Computed values

Sn5Rh3Y2 (Cmc2_1) was studied in DFT (r2SCAN), where its DOS(E_F) (with SOC) equals 0.40 per eV per atom. Au12TiMg3 (P4/mmm) was studied in DFT (r2SCAN), where its DOS(E_F) (with SOC) equals 0.46 per eV per atom. Within DFT (r2SCAN), PtLi (P-6m2) is found to have a DOS(E_F) (with SOC) of 0.28 per eV per atom and a binding energy per atom relative to free atoms (SOC included) of 3.98 eV atom⁻¹. Within DFT (r2SCAN), InAu4Ca2Si3 (P-4m2) is found to have a DOS(E_F) (with SOC) of 0.34 per eV per atom. Within DFT (r2SCAN), Os3RbO9 (P6/mmm) is found to have a DOS(E_F) (with SOC) of 0.40 per eV per atom and a binding energy per atom relative to free atoms (SOC included) of 5.10 eV atom⁻¹. Ir3CoY2Ge4 (P-4m2) was studied in DFT (r2SCAN), where its DOS(E_F) (with SOC) equals 0.54 per eV per atom. PtPr (Pnma) was studied in DFT (r2SCAN), where its DOS(E_F) (with SOC) equals 0.53 per eV per atom. Within DFT (r2SCAN), ZnAuPtMg (F-43m) is found to have a DOS(E_F) (with SOC) of 0.30 per eV per atom. Within DFT (r2SCAN), AgPt6KB2 (P6/mmm) is found to have a DOS(E_F) (with SOC) of 0.33 per eV per atom. Within DFT (r2SCAN), PtHfSb (Pnma) is found to have a DOS(E_F) (with SOC) of 0.41 per eV per atom. Within DFT (r2SCAN), PdRhNiTa (Pmmm) is found to have a DOS(E_F) (with SOC) of 0.15 per eV per atom. Within r²SCAN+rVV10, SnY6P2Te3 (C2/m) is found to have a DOS(E_F) (with SOC) of 0.37 per eV per atom. Within DFT (r2SCAN), Fe4CoIr5 (Pmmm) is found to have a DOS(E_F) (with SOC) of 0.48 per eV per atom and a binding energy per atom relative to free atoms (SOC included) of 5.64 eV atom⁻¹. In9Au11 (C2/m) was studied in DFT (r2SCAN), where its DOS(E_F) (with SOC) equals 0.27 per eV per atom. Within r²SCAN+rVV10, MnSiTe3 (R-3) is found to have a DOS(E_F) (with SOC) of 0.39 per eV per atom. Al4AuNi2Co (R-3m) was studied in DFT (r2SCAN), where its DOS(E_F) (with SOC) equals 0.26 per eV per atom. Within DFT (r2SCAN), TaZr3Y3N8 (R-3m) is found to have a DOS(E_F) (with SOC) of 0.16 per eV per atom and a binding energy per atom relative to free atoms (SOC included) of 6.81 eV atom⁻¹. Within DFT (r2SCAN), Y3Ir2Ge4 (C2/m) is found to have a DOS(E_F) (with SOC) of 0.26 per eV per atom. TiZrCSb (P-3m1) was studied in DFT (r2SCAN), where its DOS(E_F) (with SOC) equals 0.66 per eV per atom. ordered Hf0.8Zr0.2Co (P4/mmm) was studied in DFT (r2SCAN), where its DOS(E_F) (with SOC) equals 0.43 per eV per atom and its binding energy per atom relative to free atoms (SOC included) equals 5.68 eV atom⁻¹. Within DFT (r2SCAN), TiHf2CaN4 (Imma) is found to have a DOS(E_F) (with SOC) of 0.29 per eV per atom and a binding energy per atom relative to free atoms (SOC included) of 6.52 eV atom⁻¹. Ta3Nb5 (P4/mmm) was studied in DFT (r2SCAN), where its DOS(E_F) (with SOC) equals 1.41 per eV per atom and its binding energy per atom relative to free atoms (SOC included) equals 6.79 eV atom⁻¹. Ga2ZnCuIr2Zr3 (Amm2) was studied in DFT (r2SCAN), where its DOS(E_F) (with SOC) equals 0.45 per eV per atom. V2Te (P4/nmm) was studied in r²SCAN+rVV10, where its DOS(E_F) (with SOC) equals 0.55 per eV per atom. Within DFT (r2SCAN), PtRh5V6 (Immm) is found to have a DOS(E_F) (with SOC) of 0.78 per eV per atom and a binding energy per atom relative to free atoms (SOC included) of 5.39 eV atom⁻¹. Within DFT (r2SCAN), ZnAu2Ca2 (Immm) is found to have a DOS(E_F) (with SOC) of 0.40 per eV per atom. Within DFT (r2SCAN), Ba3Sn4Bi (I4/mcm) is found to have a DOS(E_F) (with SOC) of 0.55 per eV per atom. Within DFT (r2SCAN), Sn2NiTi5 (Pm) is found to have a DOS(E_F) (with SOC) of 0.49 per eV per atom. Within DFT (r2SCAN), IrRh (P4/mmm) is found to have a DOS(E_F) (with SOC) of 1.07 per eV per atom and a binding energy per atom relative to free atoms (SOC included) of 5.85 eV atom⁻¹. Within DFT (r2SCAN), SnMn2S4 (P2/m) is found to have a DOS(E_F) (with SOC) of 0.20 per eV per atom. Within DFT (r2SCAN), WCoPt2 (I4/mmm) is found to have a DOS(E_F) (with SOC) of 0.78 per eV per atom and a binding energy per atom relative to free atoms (SOC included) of 5.77 eV atom⁻¹. Within DFT (r2SCAN), La2FeSn4 (Amm2) is found to have a DOS(E_F) (with SOC) of 0.45 per eV per atom.